First-principles data

Task: estimate the DFT (PBE) result for RuOsSi2 in P4/mmm, tetragonal (remark: doubtful: it includes the strain energy of another functional's geometry).
Answer: energy of mixing from OsSi and RuSi in the Pm-3m structure 2.115 meV/atom